DFT results

| Compound | Symmetry | Theory | Result |
|---|---|---|---|
| wadeite (K2ZrSi3O9) | - | r²SCAN | cell volume (Z = 2) 425.4 Å³; volume per atom 14.18 Å³ |
| Rb3Na6SbAs2O12 | I222 | r²SCAN | conventional cell volume 771.6 Å³; number of atoms in the cell 48 |
| CuCdSn2O6 | R3 | MACE-MPA-0 (machine-learned potential) | volume of the unit cell (hexagonal axes, Z = 3) 378.7 Å³ |
| MgNi2Al | P4/mmm | MACE-MPA-0 (machine-learned potential) | volume of the unit cell 52.04 Å³; number of formula units Z 1 |